Task: estimate the derived from diffusion Monte Carlo on cohesion (with LDA's fixed nodes) and from the RPA on formation and cohesion (on r2SCAN's orbitals) result for chalcopyrite-type LiPN₂.
Answer: RPA underestimation of the cohesive energy 0.21 eV atom⁻¹

Q: What does derived from diffusion Monte Carlo on cohesion (with LDA's fixed nodes) and from the RPA on formation and cohesion (on r2SCAN's orbitals) give for Li₆Si₂O₇ in P-42₁m, #113?
A: The RPA underestimation of the cohesive energy is 0.24 eV atom⁻¹.

Q: What does derived from diffusion Monte Carlo on cohesion (with LDA's fixed nodes) and from the RPA on formation and cohesion (on r2SCAN's orbitals) give for Mg₃Al₂Se₆ in R3, #146?
A: The RPA underestimation of the cohesive energy is 0.22 eV atom⁻¹.

Q: What does derived from diffusion Monte Carlo on cohesion (with LDA's fixed nodes) and from the RPA on formation and cohesion (on r2SCAN's orbitals) give for rocksalt SrO in Fm-3m, #225?
A: The RPA underestimation of the cohesive energy is 0.20 eV atom⁻¹.